Calculated properties

At the GGA-PBEsol level, Sc₃As₂S (P3̄m1) ((0001)-plane biaxial strain: +3.6%, cell clamped out of plane) shows a density of states within about 0.2 eV of the Fermi level of 0.332 states/eV per atom, an energy relative to the unstrained cell of 31.58 meV/atom and a mean in-plane stress, positive in tension of 6.882 GPa.
At the HSE06 with r2SCAN's spin-orbit shift level, a HfSSe/HfS₂ van der Waals heterostructure shows a calculated lower sheet's gap of 2.007 eV and a calculated upper sheet's gap of 1.411 eV.
According to HSE12s, Ti₂Cu₃Al (Cmmm) (remark: doubtful: it relaxed to a cell whose proportions differ from the given one's by over 8%) has a volume of 14.3 Å³ per atom.
According to r²SCAN, ZnGeAs2 (P-4m2) has a mean on site force constant (Zn) of 118 N/m, a mean on site force constant (Ge) of 170 N/m and a mean on site force constant (As) of 168 N/m.
At the r2SCAN+D3(BJ) level, a sheet of W2Mo3S4Se6 (Cm) (1 layer) shows a calculated band gap of 1.65 eV.
According to r²SCAN, GaTi3N2 (P63/mmc) (remark: metallic, and in good metals electrons carry most of the heat) has an electronic thermal conductivity by Wiedemann Franz at 300 K of 8.7 W/(m K), a bulk over shear modulus of 1.53, a longitudinal sound speed of 8.02 km/s, a transverse sound speed of 4.73 km/s, a mean sound speed of 5.25 km/s, a Debye temperature of 687 K and a minimum lattice thermal conductivity of 1.9 W/(m K).
At the r2SCAN+rVV10 level, C13H18N2O4 (Cc) shows an electron effective mass of 13.00 electron masses.
According to optB88-vdW, C substituting for N (next to 6 Nb) in TiNb2N3 (P-6m2) (1 in 12) (remark: doubtful: it includes the strain energy of another functional's geometry) has a substitution energy of 2.17 eV.
According to r²SCAN, V₆AuGe (Pm3̄) has a sizes of spin moments (with spin-orbit coupling, V) of 1.09 μB.
According to r2SCAN+U, SrNi4O8 (R-3m) has a highest phonon frequency of 672 cm-1, a highest longitudinal phonon frequency at gamma of 668 cm-1, a mean phonon frequency of 417 cm-1, a Debye temperature of the mean phonon frequency of 801 K, a widest phonon gap of 0 cm-1 and a zero point energy of 77.6 meV/atom.
At the HSE level, Mg on Al's site in ScAlTeO6 (P-31c) (remark: further charges may be stable) shows a transition level above valence band (0/-1) of 0.76 eV and a transition level below conduction band (0/-1) of 4.53 eV.
At the r²SCAN level, Ba₃In₂MoO₉ (P3̄m1) shows an electrons per atom (filled shells, Mo 4d) of 3.4, a band centre from the valence band top (filled shells, Mo 4d) of -4.72 eV, an electrons per atom (filled shells, O 2p) of 5.0 and a band centre from the valence band top (filled shells, O 2p) of -2.21 eV.
At the r2SCAN+rVV10 level, Sr₂CuZn (R3m) shows an exfoliation energy of 42.1 meV/Å², an exfoliation energy of 172 meV/atom, a layer states at Fermi level of 0.73 per eV per atom, a layer work function of 2.95 eV and a layer thickness between outermost nuclei of 4.01 Å.
At the r2SCAN+rVV10 level, C7H7KO6S (P-1) shows an energy above hull of 145 meV/atom, a cohesive energy of 4.90 eV/atom and a density of 1.88 g/cm³.
At the r2SCAN+rVV10 level, Cd₃MnTe₄ (Pmm2) shows a volume of 33.6 Å³ per atom.
According to LAK, Sr₃Hf₂S₇ (I4/mmm) has a hole mass (harmonic mean over directions) of 0.766 m_e.
According to r²SCAN, Ni₅Pt₇ (C2/m) has a volume of 13.6 Å³ per atom.
According to HSE, Sn3PbSi2 (Imm2) (+1.2% biaxial strain in the (100) plane) has a calculated band gap of 0.00 eV.
According to r2SCAN+rVV10, PbLu₂Br₂ (R3̄m) has a states at Fermi level with spin-orbit coupling of 0.09 per eV per atom.
According to GGA-PBEsol, Ag₂CuAsSe₄ (I4̄) has a shear modulus (Hill average) of 14.38 GPa, a Young's modulus (Hill average) of 40.02 GPa, an elastic constant C11 of 77.23 GPa, an elastic constant C12 of 58.25 GPa, an elastic constant C13 of 55.25 GPa and an elastic constant C33 of 67.41 GPa.
According to r2SCAN+rVV10, a (111̄) slab of GeC₆P₂H₁₈Cl₄ (P2₁/c) has a surface energy of 0.15 J/m².
According to r2SCAN with HSE06 band edges, a native Sr interstitial in K2NiF4-type distrontium stannate (I4/mmm) (remark: further charges may be stable) has a transition level above valence band (+2/+1) of 4.46 eV, a transition level below conduction band (+2/+1) of 0.05 eV, a transition level above valence band (+1/0) of 4.50 eV and a transition level below conduction band (+1/0) of 0.01 eV.
According to r2SCAN+rVV10, Sc2SbTe (R-3m) has a bulk modulus of 70 GPa.
According to r²SCAN, ScTiRh (P4/nmm) has a bulk modulus of 123 GPa.
At the HSE level, Ca 2p3/2 core-level photoemission in Ca₂Pt₂Al (C2/c) shows a binding energy from the Fermi level of 345.03 eV.
According to r²SCAN, InPdAu₆ (I4/mmm) has a lowest optical phonon at the zone centre (negative if imaginary) of 45.00 cm⁻¹.
According to GGA-PBEsol, Ga₃As₂Sb (P3m1) has a bulk modulus of 61 GPa.
At the r²SCAN level, Mg₄Rh₂GaSi (P6̄m2) shows a width of hyperbolic range of 0.12 eV and a mean interband ε2 from 800 to 2500 nm of 16.
According to the study of adsorption in HSE06 (starting from r2SCAN's structures), a (100) slab of rock-salt hafnium(III) nitride has an adsorption energy of H by HSE06 of -0.66 eV.
According to r2SCAN with HSE06 band edges, Mg on Cu's site in Cu10Te4S13 (Cm) (site 4b at 0.21 0.25 0.5, in the growth that favours it most) (remark: further charges may be stable) has a formation energy with Fermi level in mid gap of 0.70 eV.
According to r²SCAN, Nb₂RhIr (P4/mmm) has a volume of 15.7 Å³ per atom.
At the r²SCAN level, GdNiAl₂ (Cmcm) shows a nearest neighbours (Ni–Al) of 2.44 Å and a nearest neighbours (Gd–Ni) of 2.83 Å.